Simulation summary

Compound & Symmetry & Functional & Volume per atom [A^3/atom] \\
\hline
Ti$_{4}$Co$_{5}$Cu & P4/mmm & DFT (r2SCAN) & 13 \\